Simulation summary

Within r²SCAN+rVV10, monoclinic AlAuSe2 in C2 is found to have an E_exf of 21.2 meV Å⁻², an exfoliation energy per atom of 69 meV/atom and a monolayer ionization energy of 5.72 eV.
Within HSE, orthorhombic CrMnCa2N4 in Pmmn is found to have a theoretical smallest valence-to-conduction band separation at the same k-point of 1.40 eV.
Within r²SCAN+rVV10, a TaN (11-20) [P-62m]/zinc-blende AlSb (110) junction, fit 2 is found to have a shortest nearest-neighbour distance across the interface of 1.87 Å.
Within PET-MAD-S 1.6 (machine-learned potential), orthorhombic Al2Ga2P3Sb in Amm2 is found to have a θ_D from the mean sound velocity of 380.2 K.
monoclinic Ag5SbO5 in C2/m was studied in r²SCAN, where its hole eff. mass (b direction) equals 3.8 m_e, its hole effective mass at 17 degrees from the crystallographic c direction equals 4.7 m_e and its effective mass of holes at 17° to the bc-plane normal equals 10 m_e.
Rh2SnP in P21/c was studied in r²SCAN, where its 450 nm reflectance equals 49 %, its 550 nm reflectance equals 53 %, its 633 nm reflectance equals 53 % and its 650 nm reflectance equals 53 %.
Within r²SCAN, tetragonal Pt2PdV in I4/mmm is found to have a V 3d electron count per atom (filled states) of 3.7, a normalized first moment of the occupied V 3d projected density of states about E_F of -2.06 eV, a Pd 4d electron count per atom (filled states) of 9.2, a normalized first moment of the occupied Pd 4d projected density of states about E_F of -3.23 eV, a Pt 5d electron count per atom (filled states) of 8.9 and a normalized first moment of the occupied Pt 5d projected density of states about E_F of -3.65 eV.
cubic krypton in Fm-3m was studied in PBE0-1/3, where its theoretical bandgap equals 10.11 eV. As measured, Kr (solid, Fm-3m) has a band gap of 11.61 eV.